Calculated properties

crystal & space group & functional & result \\
\hline
BiSbF$_{6}$ & #146 & r2SCAN+rVV10 & unit cell volume (hexagonal axes) 358.1 Å³; number of formula units Z 3 \\
Hg2ZnSSe2 & Cm & Stillinger-Weber (force field) & unit cell volume (Z = 2) 302.9 Å³ \\